Ba2MgC3O9 in P31c, trigonal by diffusion Monte Carlo on cohesion (with LDA's fixed nodes, against r²SCAN) => ΔE_coh (DMC − DFT) -0.07 eV per atom
Cs2Pb2(CO3)TeF2 in P-6m2 by HSE06 with spin-orbit coupling => HSE06 spin splitting at the conduction band minimum 1494 meV, HSE06+SOC band gap 0.80 eV, HSE06 spin splitting at the valence band maximum 452 meV, difference between the minimum direct gap and the fundamental gap (HSE06+SOC) 0.00 eV, valley splitting Δ_v of the valence band edge at the HSE06 level 452 meV
Ca3MoO6 in P21/c, neutral O vacancy, site 4e at 0.17 0.18 0.45, O-rich by DFT (r2SCAN) => defect formation energy 4.83 eV
InPd6Nb in P4/mmm, tetragonal by DFT (r2SCAN) (remark: metallic, and in good metals electrons carry most of the heat) => bulk modulus divided by modulus of rigidity 2.30, speed of longitudinal sound waves 5.07 km s⁻¹, transverse sound velocity 2.66 km s⁻¹, average elastic wave velocity v_m 2.97 km s⁻¹, θ_D 354 K, κ_min 0.93 W/(m·K)
chalcopyrite-type ZnGeP2, phosphorus vacancy (V_P) by hybrid DFT (HSE06) => ε(+/0) − E_v 0.51 eV, E_c − ε(+/0) 1.38 eV, ε(0/-) − E_v 0.89 eV, E_c − ε(0/-) 1.00 eV
SnCdP2 chalcopyrite, tin vacancy (V_Sn) by r²SCAN+rVV10 with HSE06 band edges => number of unpaired spins in charge state +2 0.00, number of unpaired spins in charge state +1 1, number of unpaired spins in charge state 0 0.00
HfSc5N6 in C2/m, monoclinic by DFT (r2SCAN) => 46 component of the elastic stiffness tensor in Voigt notation -5.0 GPa
CuNiCoGe in F-43m, cubic by DFT (r2SCAN) => imaginary part of the interband dielectric function at 0.5 eV 25, imaginary part of the interband dielectric function at 0.75 eV 23, imaginary part of the interband dielectric function at 1 eV 30, imaginary part of the interband dielectric function at 1.25 eV 34, imaginary part of the interband dielectric function at 1.5 eV 29, imaginary part of the interband dielectric function at 2 eV 14
BiEu2SrNa3Sb2 in Amm2, orthorhombic by r²SCAN+rVV10 => zz component of the Sb electric-field-gradient tensor in its principal axis system 0.89 ×10²¹ V/m², asymmetry parameter η of the Sb EFG tensor 0.14, unsigned quadrupole coupling constant (QCC) of Sb 11.6 MHz, highest nuclear quadrupole resonance frequency of antimony 3.48 MHz
AuZr2Sc in Immm, orthorhombic by DFT (r2SCAN) => B_0 95 GPa
InRu2Ti in Fm-3m, cubic by DFT (PBEsol) => B_0 213 GPa
Ba5Co5O14 in C2 by r²SCAN+U => VBM offset between the two spin channels 0.05 eV, fully spin-polarised energy range at the bottom of the conduction band 0.38 eV
EuNa3I6 in C2, monoclinic by r²SCAN+rVV10 => magnitude of the Eu spin magnetic moment with spin-orbit coupling 6.45 μ_B
Fe3Cd2Si in R-3m, rhombohedral, biaxially strained by +2.4% in the (0001) plane by DFT (r2SCAN) => net magnetic moment μ 1.26 Bohr magnetons per atom
Bi2S2Se in Immm, orthorhombic by DFT (PBEsol) (remark: without LO-TO splitting) => highest Γ-point phonon frequency 213 cm-1
Bi2Se2S in Pnma, orthorhombic, substitutional fluorine impurity at the selenium site (F_Se), crystallographic site 4c, frac. coords. [0.22, 0.25, 0.3] by hybrid DFT (HSE06) => ε(+/0) − E_v 1.54 eV, E_c − ε(+/0) 0.00 eV